When F-43m InAs(110) on P-4m2 AlInAs2(100) [zincblende (110)], fit 3 is calculated with r²SCAN+rVV10 (remark: this method missed its lab check), the valence band lineup (InAs measured from AlInAs₂) is 0.16 eV and the conduction band lineup (InAs measured from AlInAs₂) is -0.94 eV.
We ran r2SCAN meta-GGA on CaAg3Al2 (P6/mmm) and found that its wavelength of the reflectance dip is 410 nm and its reflectance at the dip minimum is 46 %.
We ran rev-vdW-DF2 on GaBNP (P3m1) (-4.5% biaxial strain in the (10-10) plane) and found that its calculated minimum vertical band gap is 0.391 eV.
When LiIn3Cl4 (Pmn21) is calculated with r²SCAN+rVV10, the mean Bader basin volume V_Bader of Li is 3.6 Å3, the mean Bader basin volume V_Bader of In is 28.3 Å3 and the mean Bader basin volume V_Bader of Cl is 30.4 Å3.
We ran HSE06 hybrid DFT on TiPdSe₂ (P2₁/c) and found that its calculated direct band gap is 0.46 eV, its calculated electronic band gap E_g with SOC included is 0.46 eV and its calculated minimum direct band gap with spin-orbit coupling is 0.46 eV.
We ran r2SCAN meta-GGA on CoNpGe₂ (Cmcm) and found that its mean Bader basin volume V_Bader of Np is 21.0 Å3, its mean Bader basin volume V_Bader of Co is 13.5 Å3 and its mean Bader basin volume V_Bader of Ge is 18.3 Å3.
When In₂S₅ (Cc) is calculated with r²SCAN + SOC, the thermoelectric power of the undoped crystal along its lowest-resistivity direction at 900 K is -577 μV K⁻¹, the intrinsic thermopower along the second most conductive direction at 900 K is -738 μV K⁻¹ and the undoped Seebeck coefficient along the third-best conducting direction at 900 K is -467 μV K⁻¹.
When BiPTe₂I₂ (Pm) is calculated with DFT-LDA, the wavenumber of the lowest-lying optical phonon at the Brillouin zone centre (negative if imaginary) is 50.08 cm-1.